Calculations on PdCsBr3 (space group Immm) with r²SCAN+rVV10 yield a volume of the unit cell (20 atoms) of 722.2 Å³.
Calculations on NbSiC2 (space group R3m) with PBE yield a volume of the unit cell (hexagonal axes) of 148.7 Å³ and a number of atoms in the cell of 12.
Calculations on Al3PAs2 (space group P3m1) with LDA yield a volume of the unit cell (Z = 1) of 129.5 Å³ and a volume per atom of 21.59 Å³.
With PBE, we obtain for Nb2CN (space group Fd-3m) a volume of the unit cell of 710.0 Å³ and a number of formula units Z of 16.
Calculations on CdLa2Si2 (space group C2/m) with r2SCAN yield a volume of the unit cell (Z = 4) of 506.2 Å³ and a volume per atom of 25.31 Å³.
With r²SCAN+D4, we obtain for ZnCd3S3Te (space group P3m1) a volume of the unit cell (8 atoms) of 206.3 Å³.
Calculations on SnAu5 (space group R32) with HSE06 yield a volume of the unit cell (hexagonal axes) of 331.3 Å³, a number of atoms in the cell of 18 and a volume per atom of 18.41 Å³.
With PBEsol, we obtain for Ni4PdCo (space group C2/m) a volume of the unit cell (12 atoms) of 134.3 Å³ and a volume per atom of 11.19 Å³.
With r²SCAN+rVV10, we obtain for NaInSe2O8 (space group C2/m) a volume of the unit cell (24 atoms) of 329.8 Å³.
With HSE06, we obtain for Hg4S3Te (space group Amm2) a volume of the unit cell of 451.7 Å³ and a number of atoms in the cell of 16.
With HSE06, we obtain for PdLi2O2 (space group Immm) a volume of the unit cell (Z = 2) of 102.7 Å³.
With MACE-MPA-0 (machine-learned potential), we obtain for Zn3Cu2CaO6 (space group P31m) a volume of the unit cell (12 atoms) of 155.6 Å³.
Calculations on TaGaF6 (space group R-3) with r²SCAN+U yield a volume of the unit cell (hexagonal axes) of 425.0 Å³, a number of atoms in the cell of 24 and a volume per atom of 17.71 Å³.
With SevenNet-l3i5 (machine-learned potential), we obtain for silver metaphosphate (space group R3m) a volume of the unit cell (hexagonal axes, Z = 3) of 220.9 Å³ and a volume per atom of 14.73 Å³.
Calculations on ZrHfB4 (space group P6/mmm) with PBEsol yield a volume of the unit cell of 59.42 Å³, a number of formula units Z of 1 and a volume per atom of 9.903 Å³.
Calculations on Rb2Ge2Br3I3 (space group Cm) with PBEsol yield a volume of the unit cell of 739.8 Å³ and a number of atoms in the cell of 20.
Calculations on In2AlPSb2 (space group Cm) with PET-OMAD-S (machine-learned potential) yield a volume of the unit cell (12 atoms) of 351.4 Å³ and a volume per atom of 29.28 Å³.
Calculations on rubidium niobate (space group P-31c) with r2SCAN yield a volume of the unit cell (Z = 4) of 326.6 Å³ and a volume per atom of 16.33 Å³.
With PBEsol, we obtain for Cu2InYTe4 (space group P2/m) a volume of the unit cell of 214.0 Å³ and a number of atoms in the cell of 8.
With PBEsol, we obtain for Co4PtRuSi6 (space group I-42m) a volume of the unit cell of 315.0 Å³, a number of atoms in the cell of 24 and a volume per atom of 13.13 Å³.
Calculations on Cd2Ge2N3Cl3 (space group R3) with SevenNet-0 (machine-learned potential) yield a volume of the unit cell (hexagonal axes) of 521.0 Å³ and a number of formula units Z of 3.
With r²SCAN+D3(BJ)+SOC, we obtain for ZnNaP (space group P-6m2) a volume of the unit cell of 59.95 Å³, a number of atoms in the cell of 3 and a volume per atom of 19.98 Å³.
With PBE, we obtain for BaMn2As4 (space group Fddd) a volume of the unit cell (56 atoms) of 1244 Å³ and a volume per atom of 22.22 Å³.
With r²SCAN+U, we obtain for Sn3Cr4AsP8O32 (space group Cm) a volume of the unit cell of 1154 Å³ and a number of atoms in the cell of 96.
With MS-B86bl, we obtain for Mo3Cr3Ge2 (space group R32) a volume of the unit cell (hexagonal axes, Z = 3) of 322.6 Å³.
Calculations on β-MnNi with r²SCAN-L yield a volume of the unit cell of 24.82 Å³ and a number of formula units Z of 1.
With r2SCAN, we obtain for Be2Ni5V (space group P4/mmm) a volume of the unit cell (Z = 1) of 78.56 Å³.
With r2SCAN, we obtain for Al2LuYO6 (space group P-3m1) a volume of the unit cell (10 atoms) of 115.4 Å³ and a volume per atom of 11.54 Å³.
Calculations on GaZn2NO2 (space group Cmc21) with HSE06 yield a volume of the unit cell of 283.0 Å³ and a number of atoms in the cell of 24.
With PBEsol, we obtain for Ag4SiGeTe6 (space group Cm) a volume of the unit cell of 717.7 Å³, a number of atoms in the cell of 24 and a volume per atom of 29.91 Å³.
Calculations on Sr2AgZn6Al (space group C2/m) with r2SCAN yield a volume of the unit cell (20 atoms) of 432.6 Å³.
Calculations on Al4Ga2InScP8 (space group Pm) with PBEsol yield a volume of the unit cell of 344.3 Å³, a number of atoms in the cell of 16 and a volume per atom of 21.52 Å³.